| Crystal | Symmetry | Method | Bulk modulus [GPa] |
|---|---|---|---|
| monoclinic AgIn(HPO₄)₂ | P2₁/c, no. 14 | r²SCAN | 72 |